DFT results

Within SevenNet-0 (machine-learned potential), tetragonal BaCoSnSe₄ (space group I4̄) is found to have a unit cell volume (14 atoms) of 397.7 Å³ and a volume per atom of 28.41 Å³.
Within LDA, tetragonal K₃Na₂AuO₂Te (space group P4̄m2) is found to have a unit-cell volume of 224.2 Å³ and a number of atoms in the cell of 9.